At the PET-OMat-S (machine-learned potential) level, NiSnSb2 (R3m) shows a volume of the unit cell (hexagonal axes) of 345.8 Å³, a number of atoms in the cell of 12 and a volume per atom of 28.82 Å³. At the SCAN+rVV10 level, lead selenide (PbSe$_{2}$) (Pbcn) shows a unit cell volume of 367.1 Å³ and a number of formula units Z of 4. According to DFT (r2SCAN), In$_{4}$AlGaAs$_{4}$Sb$_{2}$ (P3m1) has a conventional cell volume of 344.2 Å³, a number of formula units Z of 1 and a volume per atom of 28.69 Å³. At the DFT (PBEsol) level, intermetallic Sc$_{2}$RhPd (Immm) shows a cell volume of 134.3 Å³ and a number of formula units Z of 2. According to MACE-MPA-0 (machine-learned potential), Zn3Cd (Imm2) has a volume of the conventional unit cell of 138.1 Å³, a number of formula units Z of 2 and a volume per atom of 17.26 Å³. According to DFT (PBEsol), B3 MgTe has a volume of the unit cell (8 atoms) of 267.2 Å³. At the vdW-DF3-opt1 level, tin silicide (Sn$_{3}$Si$_{2}$) (R$\bar{3}$m) shows a volume of the conventional unit cell (hexagonal axes) of 865.9 Å³, a number of formula units Z of 6 and a volume per atom of 28.86 Å³. At the SevenNet-0 (machine-learned potential) level, hcp Cu (P6$_{3}$/mmc) shows a unit cell volume of 23.60 Å³, a number of atoms in the cell of 2 and a volume per atom of 11.80 Å³. At the DFT (r2SCAN) level, cesium sodium uranium oxide (Cs$_{4}$NaU$_{3}$O$_{12}$) (Im$\bar{3}$m) shows a unit cell volume (40 atoms) of 706.8 Å³. At the r2SCAN+rVV10 level, AlSiTe (R$\bar{3}$m) shows a volume of the conventional unit cell (hexagonal axes) of 490.5 Å³ and a number of formula units Z of 6. According to DFT (r2SCAN), gadolinium ruthenium carbide (GdRu$_{3}$C) (Pm$\bar{3}$m) has a unit cell volume (Z = 1) of 71.50 Å³. According to hybrid DFT (HSE06), SrNd2Al2O7 (I4/mmm) has a volume of the unit cell of 279.1 Å³ and a number of atoms in the cell of 24. At the DFT (PBEsol) level, lead zinc selenide (PbZnSe$_{2}$) (Pmn2$_{1}$) shows a cell volume of 213.3 Å³ and a number of atoms in the cell of 8. At the PET-OMAD-S (machine-learned potential) level, lutetium thallium carbide (Lu$_{3}$TlC) (Pm$\bar{3}$m) shows a cell volume (5 atoms) of 105.4 Å³. At the hybrid DFT (HSE06) level, TaNbMo$_{2}$Co$_{10}$Al$_{2}$ (Imm2) shows a unit cell volume of 376.7 Å³ and a number of formula units Z of 2. According to rev-vdW-DF2, zirconium chromium nickel telluride (ZrCrNi$_{4}$Te$_{6}$) (Pm) has a unit cell volume (12 atoms) of 270.7 Å³. At the revPBE+D3 level, intermetallic IrSn$_{2}$ (Fm$\bar{3}$m) shows a unit-cell volume of 254.4 Å³ and a number of formula units Z of 4. According to DFT (PBEsol), In$_{2}$PAs (P3m1) has a volume of the unit cell of 321.7 Å³ and a number of formula units Z of 3. At the DFT (r2SCAN) level, intermetallic Be$_{2}$Hf (Cmmm) shows a unit cell volume (6 atoms) of 78.35 Å³. According to SevenNet-l3i5 (machine-learned potential), ZrTaC2 (Pmm2) has a cell volume (Z = 3) of 145.3 Å³ and a volume per atom of 12.11 Å³. According to DFT (PBE), lanthanum iron cobalt germanide (La$_{2}$FeCo$_{17}$Ge$_{8}$) (Fmmm) has a unit cell volume (112 atoms) of 1492 Å³ and a volume per atom of 13.32 Å³. At the DFT (r2SCAN) level, KNb$_{4}$O$_{4}$N (P4/mmm) shows a volume of the conventional unit cell (Z = 1) of 135.3 Å³. At the DFT (PBEsol) level, SiGe5O12 (Cm) shows a unit cell volume of 524.7 Å³ and a number of atoms in the cell of 36. At the PET-MAD-S 1.6 (machine-learned potential) level, In$_{5}$BN$_{6}$ (P3m1) shows a conventional cell volume of 169.0 Å³, a number of formula units Z of 1 and a volume per atom of 14.09 Å³. According to r2SCAN+D3(BJ), CdZn3Se2Te2 (Cm) has a conventional cell volume of 426.6 Å³ and a number of atoms in the cell of 16. At the DFT (PBEsol) level, intermetallic Nb$_{3}$TiMo$_{4}$ (P4/mmm) shows a unit cell volume (8 atoms) of 128.4 Å³. According to DFT (PBEsol), MgAg$_{2}$GeTe$_{4}$ (P1) has a unit cell volume (Z = 2) of 497.6 Å³ and a volume per atom of 31.10 Å³. According to hybrid DFT (HSE06), ordered Cd$_{0.8}$Hg$_{0.2}$Se$_{0.2}$Te$_{0.8}$ (Imm2) has a unit-cell volume of 681.1 Å³ and a number of atoms in the cell of 20. According to DFT (r2SCAN), Ca6NiZnSn (Immm) has a cell volume of 1059 Å³ and a number of atoms in the cell of 36. According to CHGNet 0.3.0 (machine-learned potential), fluorite-type CoSi2 (Fm-3m) has a volume of the conventional unit cell (Z = 4) of 154.3 Å³. According to DFT (r2SCAN), ordered W$_{0.75}$Mo$_{0.25}$ (Fm$\bar{3}$m) has a volume of the unit cell (16 atoms) of 253.4 Å³. According to r2SCAN+rVV10, Nb$_{2}$CS MAX phase (P6$_{3}$/mmc) has a unit cell volume (Z = 2) of 109.7 Å³.